DFT results

## Ga3InPAs3 (space group Pmm2, no. 25)
PBE results
unit-cell volume: 195.0 Å³
number of formula units Z: 1

## ordered Zr0.375Ti0.625Si (space group Pm, no. 6)
PBEsol results
unit-cell volume: 249.7 Å³
number of atoms in the cell: 16
volume per atom: 15.60 Å³

## Al4P3As (space group I-42m)
LDA results
unit-cell volume: 328.8 Å³
number of formula units Z: 2

## Pb2InMnHf2 (space group P4/mmm, no. 123)
r2SCAN results
unit-cell volume (Z = 1): 147.6 Å³